Calculated properties

1. intermetallic Cr$_2$Mn$_3$Al (#123): r2SCAN min. optical phonon freq. at Γ (imag. as negative) 120.6 1/cm
2. titanium molybdenum carbide (Ti$_2$MoC) (#12), same cell size and shape as Ti$_2$NbC: r2SCAN min. optical phonon freq. at Γ (imag. as negative) 91.58 1/cm
3. chalcopyrite CdGeAs$_2$, +3.6% shear deformation between [001] and [110]: PBEsol min. optical phonon freq. at Γ (imag. as negative) 40.93 1/cm
4. barium phosphide (Ba$_5$P$_4$) (#64): r2SCAN min. optical phonon freq. at Γ (imag. as negative) 27.05 1/cm, average ε$_∞$ 8.181, directionally averaged long-wavelength refractive index 2.860
5. HgGe$_2$Sn$_2$Te$_5$ (#44): PBEsol min. optical phonon freq. at Γ (imag. as negative) -55.84 1/cm
6. LuMgNO (#123), (110)-plane biaxial strain: +1%: PBEsol min. optical phonon freq. at Γ (imag. as negative) 121.3 1/cm
7. sodium lithium molybdenum fluoride (NaLi$_2$MoF$_6$) (#148), +3% [0001] uniaxial strain: HSE06 min. optical phonon freq. at Γ (imag. as negative) 98.30 1/cm
8. CuBC4N4 (P-43m), +2.4% biaxial strain in the (111) plane: r2SCAN min. optical phonon freq. at Γ (imag. as negative) 88.72 1/cm, average ε$_∞$ 3.095, directionally averaged long-wavelength refractive index 1.759, optical anisotropy Δn (n$_e$ − n$_o$) -0.030
9. lead hafnium oxide (PbHfO$_3$) (#46): PBEsol min. optical phonon freq. at Γ (imag. as negative) 52.28 1/cm
10. Na2Li2TiO4 (C2/m): PET-OMat-S (machine-learned potential) min. optical phonon freq. at Γ (imag. as negative) -181.3 1/cm
11. Cs$_2$SrCaI$_2$Br$_4$ (#139), same cell size and shape as Cs$_2$SrMnI$_2$Br$_4$: PBEsol min. optical phonon freq. at Γ (imag. as negative) -42.73 1/cm
12. Cl$_3$F (#36), P = 8 GPa: HSE06+D3 min. optical phonon freq. at Γ (imag. as negative) -30.46 1/cm